Simulation summary

2H-SnS2 [P-3m1]
functional: r2SCAN+rVV10
specific heat at 300 K: 0.373 J/(g K)

monoclinic ordered Ga₀.₂₅Al₀.₇₅N [Cm, monoclinic]
functional: r²SCAN
specific heat at 300 K: 0.609 J/(g K)